Calculated properties

C4H8N2O2 [Pbca, No. 61]; r²SCAN+rVV10; energy above the ground-state hull 139 meV/atom; cohesive energy per atom 4.46 eV/atom; crystal density 1.48 g cm⁻³
MgHgSe2 [P2_1/m, No. 11]; r²SCAN+rVV10; energy above the ground-state hull 52 meV/atom; cohesive energy per atom 2.80 eV/atom; crystal density 6.56 g cm⁻³; energy of formation including the spin-orbit interaction -0.817 eV/atom
Ca2Sn3O8 [C2/m, No. 12]; r²SCAN; energy above the ground-state hull 17 meV/atom; cohesive energy per atom 5.16 eV/atom; crystal density 5.20 g cm⁻³; energy of formation including the spin-orbit interaction -2.332 eV/atom
Pb2CdUO6 [P21/c]; r²SCAN; energy above the ground-state hull 20 meV/atom; cohesive energy per atom 5.01 eV/atom; crystal density 9.28 g cm⁻³; energy of formation including the spin-orbit interaction -2.052 eV/atom